LaScSb(101) slab in I4/mmm, top layer a half-occupied layer of La, then Sc by r²SCAN+rVV10 → work function 3.02 eV
TiCoGeSi(100) slab in Pmn21, 7.6 Å film by r²SCAN+rVV10 → work function 4.60 eV
FeB4 in Pnnm, (010) surface, 7.9 Å film by PBEsol → work function 5.85 eV
inverse Heusler Fe2NiSi(111) slab, top layer Fe, then Si by r2SCAN → work function 3.56 eV
Zr3V2Si3C(11-20) slab in P63/mcm by PBEsol → work function 4.28 eV
La6Rh5(011) slab in Pnnm by r2SCAN → work function 2.73 eV
NdAg2Si2 in I4/mmm, (103) surface by r2SCAN → work function 4.02 eV
La3CoAl3Si2, (10-10) film, about 12 Å thick (on the ordered crystal's own axes) by r2SCAN → work function 2.61 eV
La7Pt3 in P63mc, (0001) surface, ending in half a plane of La over 3 Pt by r2SCAN → work function 2.85 eV
Ni3SiH(110) slab in Pm-3m, no spin by r2SCAN → work function 4.81 eV
IrRhNi2Al4 in R-3m, (11-20) surface, 6.2 Å film by r²SCAN+rVV10 → work function 4.99 eV
Ta4C3 in P4122, (210) surface by r2SCAN → work function 3.53 eV
BaIr2B2(001) slab in I4/mmm by r2SCAN → work function 2.16 eV
Pd3Pt2Ag(100) slab in P4/mmm, top layer a half-occupied layer of Pt2Ag, then 3 Pd by r2SCAN → work function 4.84 eV
Y3Ir2PdSn3(10-10) slab in P-62m, top layer YPdSn, then Sn by r2SCAN → work function 3.90 eV
Fe6GaSi in P4/mmm, (101) surface, ending in 2 Fe over 2 Fe and GaSi by r2SCAN → work function 3.90 eV
LiScAl2 in Fm-3m, (111) surface by r²SCAN+rVV10 → work function 3.84 eV
Nb4Ru(001) slab in C2/m, 8.5 Å film by WC → work function 3.38 eV
TaSb2(20-1) slab in C2/m, top layer Sb, then Sb and Ta by r2SCAN → work function 4.83 eV
Ti2AlC MAX phase(10-11) slab, top layer Al, then Ti by r2SCAN → work function 4.02 eV
Ag2NiRhO4 in P2/m, (100) surface, ending in O over AgRh by r2SCAN → work function 4.73 eV
MgB in R-3m, (10-11) surface, ending in half a plane of Mg over B by r2SCAN → work function 3.41 eV
Ca2Pd2In in C2/c, (110) surface, ending in 2 Ca over Pd by r2SCAN → work function 2.76 eV
Au2Ga2Sb in P63/mmc, (0001) surface, 12.8 Å film by MGGAC → work function 4.42 eV